Calculated properties

r²SCAN run on ZrIrPdIn (F-43m) finished: bare intraband plasma frequency ħω_p = 4.53 eV, lowest bulk plasmon energy = 13.20 eV, opaque-surface solar absorptance α_sol = 46 %, light transmittance τ_v of a 10 nm layer = 34 %, average interband ε₂ between 800 and 2500 nm = 34
r2SCAN+rVV10 run on Sr₂PtSbN (P4/mmm) finished: bare intraband plasma frequency ħω_p = 4.78 eV, lowest bare plasma energy over all polarisations = 1.28 eV, lowest bulk plasmon energy = 7.50 eV, interband transition threshold = 0.47 eV, opaque-surface solar absorptance α_sol = 53 %
r²SCAN run on Mn₂BiTe (P-6m2) finished: bare intraband plasma frequency ħω_p = 2.50 eV, lowest bare plasma energy over all polarisations = 1.33 eV, lowest bulk plasmon energy = 15.31 eV, opaque-surface solar absorptance α_sol = 50 %, light transmittance τ_v of a 10 nm layer = 20 %, bandwidth of hyperbolic dispersion = 0.10 eV
r²SCAN run on ScCoAl₄ (Pmma) finished: bare intraband plasma frequency ħω_p = 2.35 eV, lowest bare plasma energy over all polarisations = 2.29 eV, lowest bulk plasmon energy = 16.09 eV, plasmonic FOM (−Re ε/Im ε) at 633 nm = 0.09, opaque-surface solar absorptance α_sol = 42 %, light transmittance τ_v of a 10 nm layer = 21 %